Task: estimate the DFT-r2SCAN result for CaMn4P12 (space group Im-3, #204).
Answer: (Vxx − Vyy)/Vzz at the P site 0.70

Task: estimate the DFT-r2SCAN result for CuO6Sr2Ta (space group Fm-3m, #225).
Answer: (Vxx − Vyy)/Vzz at the Ta site 0.00, size of the Ta NMR quadrupolar coupling CQ 19.7 MHz, highest pure quadrupole resonance frequency of tantalum 4.21 MHz, Vzz(O) 6.47 ×10²¹ V/m², (Vxx − Vyy)/Vzz at the O site 0.00 and size of the O NMR quadrupolar coupling CQ 4.01 MHz

Task: estimate the r2SCAN+U result for CaMn5O7 (space group Cmcm, #63).
Answer: (Vxx − Vyy)/Vzz at the Ca site 0.41

Task: estimate the DFT-r2SCAN result for rubidium dodecahydro-closo-dodecaborate (space group Fm-3, #202).
Answer: (Vxx − Vyy)/Vzz at the H site 0.05, size of the H NMR quadrupolar coupling CQ 0.136 MHz and highest pure quadrupole resonance frequency of hydrogen 0.104 MHz

Task: estimate the DFT-r2SCAN result for GaHfPt4Zn2 (space group P4/mmm, #123).
Answer: (Vxx − Vyy)/Vzz at the Hf site 0.00, Vzz(Ga) 1.67 ×10²¹ V/m² and (Vxx − Vyy)/Vzz at the Ga site 0.00

Task: estimate the DFT-r2SCAN result for the 99Ru Mössbauer spectrum of Co3Hf2Ru (space group P63/mmc, #194).
Answer: (Vxx − Vyy)/Vzz at the Ru site 0.00

Q: What does r2SCAN+U give for F6NiTi (space group Fm-3m, #225)?
A: The (Vxx − Vyy)/Vzz at the F site is 0.00.

Task: estimate the DFT-r2SCAN result for K4PbU3O12 (space group Im-3m).
Answer: (Vxx − Vyy)/Vzz at the U site 0.00